DFT results

Within r2SCAN+rVV10, C17H12Cl2N2O2S2 (P-1) is found to have an E_f of -0.08 eV/atom. ordered Mo0.5W0.5S3 (P4/n) was studied in HSE, where its E_f equals -0.37 eV/atom. Ba3Ca3S5 (Cm) (m/n superlattice, m = 1, n = 1) was studied in GGA-PBEsol, where its E_f equals -1.90 eV/atom. Within r²SCAN, TaNb4S8 (P6_3/mmc) is found to have an E_f of -1.30 eV/atom. Within HSE, KMoO2 (R-3m) is found to have an E_f of -1.61 eV/atom. Within MACE-MPA-0 (machine-learned potential), Zr3ZnPtNiAl3 (P-6) is found to have an E_f of -0.71 eV/atom. Nb6Ru5Cu (Immm) was studied in r²SCAN, where its E_f equals -0.17 eV/atom. Within GGA-PBEsol, Mg7Se3Te4 (R3m) is found to have an E_f of -0.97 eV/atom. Within r²SCAN, SrCa2LaIr (P4/mmm) is found to have an E_f of -0.33 eV/atom. Within PET-OMat-S (machine-learned potential), CuAuBiSn2 (P3m1) is found to have an E_f of 0.02 eV/atom. Within OFR2, Pd5Ag2Sb (I4/mmm) (remark: doubtful: it includes the strain energy of another functional's geometry) is found to have an E_f of -0.23 eV/atom. Measurements on PuFe2 (ζ) find a formation enthalpy of -27.3 kJ/mol. PuFe2 (P6_3/mmc) was studied in DFT-LDA (remark: doubtful: the cells may be in different spin or electronic states, so their differences needn't come from the stated change), where its E_f equals -0.14 eV/atom. Y2Ru5InB2 (P4/mbm) was studied in r²SCAN, where its E_f equals -0.43 eV/atom. Y2PtZn (P4/mmm) was studied in rMS-RPBEl, where its E_f equals -0.81 eV/atom. Within r²SCAN, HfTi2Pd4As4 (Pm) is found to have an E_f of -0.77 eV/atom. Within GGA-PBEsol, Ag4La3SbO4S4 (I4mm) is found to have an E_f of -1.73 eV/atom. Na4Ca4Mn8Sn3Sb5 (Pmm2) was studied in r²SCAN, where its E_f equals -0.54 eV/atom. Cr6GaP (Pm-3) was studied in vdW-DF-cx, where its E_f equals -0.21 eV/atom. Within r²SCAN, MgV2S5O (Cm) is found to have an E_f of -1.13 eV/atom. Within r²SCAN, Pd3PtAl3Si (R3) is found to have an E_f of -0.87 eV/atom. Cs3GeTe3 (C2/c) was studied in r2SCAN+rVV10, where its E_f equals -1.01 eV/atom. CrReNi8 (P4/m) was studied in r²SCAN, where its E_f equals 0.04 eV/atom. Within SevenNet-l3i5 (machine-learned potential), Ti7W6 (R-3m) is found to have an E_f of 0.00 eV/atom. Within r²SCAN, FePt2 (Cmcm) is found to have an E_f of -0.28 eV/atom. Within GGA-PBEsol, La2NiSe2S2 (I4/mmm) is found to have an E_f of -1.62 eV/atom. Within r²SCAN, Cu3SeS2 (Cmcm) is found to have an E_f of -0.20 eV/atom. Within r²SCAN, VRu (Pmma) is found to have an E_f of -0.32 eV/atom. Within r²SCAN, Sr2PdCuAs4 (Amm2) is found to have an E_f of -0.79 eV/atom. Ba2Y2Zn8O13 (Cm) was studied in r²SCAN, where its E_f equals -2.24 eV/atom. Na3In3RuO8 (R-3m) was studied in r²SCAN, where its E_f equals -1.71 eV/atom. Within r²SCAN, LaMnOTe2 (C2/m) is found to have an E_f of -1.83 eV/atom. Within DFT-LDA, MgZnCdSe3 (P1) is found to have an E_f of -0.79 eV/atom.